Calculated properties

Crystal, Space group, Theory, Result
C3HClS3, P21/c, r2SCAN+rVV10, mean Bader atomic volume of carbon 10.7 Å³; mean Bader atomic volume of hydrogen 5.5 Å³; mean Bader atomic volume of sulfur 24.9 Å³; mean Bader atomic volume of chlorine 28.6 Å³
VCrRu, Amm2, r²SCAN, mean Bader atomic volume of vanadium 10.0 Å³; mean Bader atomic volume of chromium 11.7 Å³; mean Bader atomic volume of ruthenium 17.9 Å³